Simulation summary

| Crystal | Symmetry | Theory | Remark | Surface energy [J m-2] |
|---|---|---|---|---|
| Au5Tl(11-22) slab | P6/mmm, No. 191 | r2SCAN meta-GGA | perhaps lowered by a distortion | 0.70 |